According to HSE06, LiCe2AlV4O16 in C2/m, #12 has a cell volume V (Z = 2) of 656.2 Å³. At the rVV10 level, RbBO2 in R-3c, #167 shows a cell volume V (hexagonal axes, 72 atoms) of 1153 Å³. According to PET-OMAD-S (machine-learned potential), RbNbO3 in P4mm, #99 (remark: doubtful: the cells may differ in a second way, such as a distortion that only some of them made, so their differences needn't come from the stated change) has a cell volume V (5 atoms) of 80.18 Å³. At the r2SCAN level, Zn2Si2PSb2As in P1 shows a cell volume V (8 atoms) of 189.3 Å³ and a volume per atom of 23.66 Å³. According to PBEsol, RuAg6IrPd in Imm2, #44 has a cell volume V (18 atoms) of 284.4 Å³ and a volume per atom of 15.80 Å³. At the r²SCAN+U level, GdLuY2RuBr5 in P1, #1 shows a cell volume V (40 atoms) of 1183 Å³ and a volume per atom of 29.57 Å³. According to MACE-MPA-0+D3(BJ) (machine-learned potential), Li2TeO3 in C2/c, #15 has a cell volume V (Z = 8) of 633.4 Å³. At the r²SCAN+rVV10 level, Hg3I in P-62m, #189 shows a cell volume V (Z = 1) of 132.3 Å³ and a volume per atom of 33.07 Å³.